Calculated properties

We ran r2SCAN+rVV10 on La2Al2Se (No. 166) and found that its average Bader volume of La is 24.5 Å³, its average Bader volume of Al is 25.4 Å³ and its average Bader volume of Se is 33.6 Å³.

We ran r2SCAN+rVV10 on amorphous Al2O3–B2O3–ZrO2 (39.7 mol% Al2O3, 32.8 mol% B2O3, 27.6 mol% ZrO2) (remark: a learned potential made the glass) and found that its density (d) is 3.285 g cm⁻³, its Young's modulus is 117.757 GPa, its mean cationic coordination number ⟨CN⟩ is 4.417, its bond length (mean) is 1.783 angstrom and its formation energy per atom is -3.033 eV/atom.

When MgCuSi (Imm2) is calculated with r2SCAN, the E_form is -0.13 eV/atom.

When CsTlHgBr4 (No. 11) is calculated with r2SCAN+rVV10, the nearest-neighbour Hg–Br distance is 2.57 angstrom, the nearest-neighbour Tl–Br distance is 3.25 angstrom and the nearest-neighbour Cs–Br distance is 3.53 angstrom.

We ran r2SCAN+SOC on Ba2ZnZrS5 (No. 36) (remark: The undoped crystal's own electrons and holes change the coefficient by 10 μV/K or more up to 10¹⁸ per cm³ at 900 K, and the second set's often at heavier doping and lower temperature too. Those values hang on the gap, and on giving electrons and holes the same relaxation time. r2SCAN usually makes a gap too narrow. HSE06 gives these bands a gap of 1.78 eV) and found that its S (undoped, 600 K) is -595 μV/K and its S (undoped, 900 K) is -465 μV/K.

We ran r2SCAN+rVV10 on hexagonal Mg(0001) grown on cubic ZnS(110) and found that its shortest nearest-neighbour distance across the interface is 2.48 angstrom and its dipole-induced potential shift at the interface is -0.749 eV.

We ran TASK on AgPaO3 (R-3c) and found that its theoretical Eg^dir − Eg (TASK) is 0.15 eV.

We ran AK13 on Li2Be2PSb (No. 99) and found that its theoretical band gap is 1.48 eV.

When BaLi2Te2 (I4/mmm) is calculated with r2SCAN, the hole eff. mass (directional harmonic avg.) is 0.539 m0.

We ran r2SCAN on V2Rh5Pt5 (C2/m) (remark: metallic, and in good metals electrons carry most of the heat) and found that its bulk-to-shear modulus ratio is 2.00, its longitudinal acoustic velocity is 5.42 km s⁻¹, its shear-wave speed cs is 2.97 km s⁻¹, its vm is 3.31 km s⁻¹, its Debye temperature (ΘD) is 407 K and its minimum lattice thermal conductivity is 1.1 W/m-K.

When La3AsO6 (No. 36) is calculated with r2SCAN, the effective mass of electrons is 4.20 m0.

We ran r2SCAN on Ti2NiAl3 (No. 194) and found that its hyperbolic bandwidth is 0.00 eV and its mean imaginary part of the interband dielectric function from 800 to 2500 nm is 37.

When Tl2Ta2(HP5O16)(PO4)2 (P21/m) is calculated with HSE06, the theoretical lowest direct bandgap is 4.46 eV, the theoretical Eg (with SOC) is 4.22 eV and the theoretical lowest direct bandgap including spin-orbit interaction is 4.38 eV.

When Ta on Bi's site in BiTa7O19 (P-6c2) is calculated with r2SCAN with HSE06 band edges, the number of unpaired electrons in the +2 charge state is 0.00, the number of unpaired electrons in the +1 charge state is 1 and the number of unpaired electrons in the 0 charge state is 2.

When CsIr(PO4)2 (No. 12) is calculated with r2SCAN, the spacing between the uppermost valence band and the next one of like spin is 0.10 eV.

When CuAgB2S2Se2 (No. 5) (-0.8% biaxial strain in the (010) plane) is calculated with r2SCAN, the cell volume per atom is 16.4 Å3/atom.

We ran r2SCAN on BaLa2Si6 (P6/mmm) (remark: metallic, and in good metals electrons carry most of the heat) and found that its bulk-to-shear modulus ratio is 2.77, its longitudinal acoustic velocity is 4.70 km s⁻¹, its shear-wave speed cs is 2.32 km s⁻¹, its vm is 2.60 km s⁻¹, its Debye temperature (ΘD) is 273 K and its minimum lattice thermal conductivity is 0.65 W/m-K.

We ran r2SCAN on Eu3Ga4Ge6 (No. 12) and found that its C46 is -2.6 GPa.

When CsSrSbO3 (No. 143) is calculated with r2SCAN, the E_form is -2.16 eV/atom.

When TlSrFeCl5 (C2/c) is calculated with r2SCAN+U+rVV10, the b-axis hole mass mh,b is 4.4 m0, the hole effective mass at 5° from the normal to the bc plane is 4.7 m0 and the hole effective mass mh* at 5° from [001] is 12 m0.

We ran r2SCAN on IrSbTe (No. 198) and found that its Kurtz–Perry effective second-harmonic generation coefficient dKP is 28.2 pm/V, its maximum second-order NLO coefficient d for co-polarized fundamental and SH waves is 38.5 pm/V, its optical refractive index is 4.221 and its Miller coefficient is 0.006 pm/V.

When Cs2Cu3PdF12 (No. 166) is calculated with HSE06, the largest unsigned sphere-projected magnetic moment among copper sites is 0.83 μ_B.

When 119Sn Mössbauer spectroscopy of AuIn6Sn2 (No. 189) is calculated with r2SCAN, the δIS (Sn, rel. to CaSnO3 or SnO2) is 2.46 mm/s, the Mössbauer quadrupole splitting of tin is -0.25 mm/s, the tin electric field gradient (Vzz) is 3.07 ×10²¹ V/m² and the η of the EFG at Sn is 0.00.

We ran r2SCAN+rVV10 shifted to the HSE06 gap on C7H5N5 (No. 11) and found that its refractive index along the b axis at 589 nm is 1.51, its index of refraction at 589 nm along a principal axis tilted 39° from a is 1.89 and its principal refractive index at 589 nm (axis inclined 45° to c) is 2.23.

When Nb4SiC3 (No. 194) is calculated with r2SCAN, the absorptive part of the interband relative permittivity at 0.5 eV is 67, the absorptive part of the interband relative permittivity at 0.75 eV is 42, the absorptive part of the interband relative permittivity at 1 eV is 34, the absorptive part of the interband relative permittivity at 1.25 eV is 42, the absorptive part of the interband relative permittivity at 1.5 eV is 33 and the absorptive part of the interband relative permittivity at 2 eV is 24.

We ran r2SCAN on the (10-11) surface of Rh4Cu (No. 166) (9.2 Å film) and found that its mean nearest-neighbour (NN) spacing is 2.580 angstrom, its separation of the film's two opposite outermost atomic planes is 8.388 angstrom and its minimum nearest-neighbour distance is 2.560 angstrom.

When KCrSn2Cl8 (P-1) is calculated with r2SCAN+U+rVV10, the Cr quadrupolar coupling constant CQ (absolute value) is 10.6 MHz, the position of the highest-frequency peak in the chromium NQR spectrum is 5.32 MHz, the tin electric field gradient (Vzz) is -8.88 ×10²¹ V/m² and the η of the EFG at Sn is 0.25.

When Cs2IrOCl5 (Cmcm) is calculated with r2SCAN+rVV10, the √⟨u_a²⟩ of O at 298 K is 0.219 angstrom, the root mean square displacement (RMSD) of O along the crystallographic b axis at 298 K is 0.134 angstrom, the square root of the c-axis mean-square displacement (MSD) of O at 298 K is 0.180 angstrom, the √⟨u_a²⟩ of Cl at 298 K is 0.144 angstrom, the root mean square displacement (RMSD) of Cl along the crystallographic b axis at 298 K is 0.180 angstrom and the square root of the c-axis mean-square displacement (MSD) of Cl at 298 K is 0.162 angstrom.

We ran r2SCAN+rVV10 with HSE06 band edges on S on the O site (SO) in C14H14N12O6Zn (No. 2) (site 2i at 0.06 0.77 0.06) and found that its 0–0 transition energy for electron capture starting from charge state +1 is 3.62 eV, its relaxation energy E_rel (electron capture, initial charge +1) is 0.49 eV, its average phonon energy for electron capture in charge state +1 is 78 meV, its peak emission energy Eem for electron capture at charge +1 (if radiative) is 3.13 eV and its emission linewidth at 300 K for electron capture by the +1 charge state is 0.49 eV.

When AgPS (Pnma) is calculated with r2SCAN, the effective mass of electrons is 0.45 m0.

We ran r2SCAN+rVV10 on Ba2HgAsP (No. 36) and found that its number of electrons in occupied 5p states per Ba atom is 6.0, its band center ε_5p − E_VBM of occupied Ba states is -13.20 eV, its number of electrons in occupied 5d states per Hg atom is 9.9, its band center ε_5d − E_VBM of occupied Hg states is -7.15 eV, its number of electrons in occupied 4s states per As atom is 1.8 and its band center ε_4s − E_VBM of occupied As states is -9.61 eV.

We ran a hydrogen-like model (on r2SCAN+rVV10's band mass) on an O interstitial (O_{i}) in BiSb7Te12 (No. 12) (remark: a hydrogen-like estimate) and found that its acceptor ionization energy ΔEA from the valence band edge is 0.00 eV and its deepest defect transition level, from the nearer of the VBM and CBM is 0.00 eV.